Computed values

compound	space group	method	remark	cell volume per atom [Å3/atom]
orthorhombic MnFeNi	Imm2	PBEsol	doubtful	10.6